According to r²SCAN, the (100) face of magnesium nickel niobium oxide Mg₂NiNb₂O₈ in C2/c, no. 15 has a surface energy of 1.11 J/m².

According to r²SCAN, a (100)-oriented Ca₃Pb₂Ga₂SiO₁₂ surface in I4₁/acd, no. 142 (remark: may be polar) has a surface energy of 1.37 J/m².